monoclinic Cd₆SSe₂Te₃ (Pm, no. 6) was studied in MACE-MPA-0 (machine-learned potential), where its softest optical mode frequency at q = 0 (negative if unstable) equals 27.30 1/cm. monoclinic Sb₂BiPTe₂Se₄ (Cm, no. 8) was studied in rVV10, where its cell volume per atom equals 29.9 Å³ per atom. trigonal In₂Ag₃ (P-3m1, no. 164) was studied in MS1 (remark: doubtful: it includes the strain energy of another functional's geometry), where its E_form equals -0.06 eV per atom. Within r²SCAN, the (11-20) face of rhombohedral BiMgO₃ (R-3, no. 148) (film 11.1 angstroms in thickness) is found to have a conduction band minimum below the vacuum level of 4.66 eV.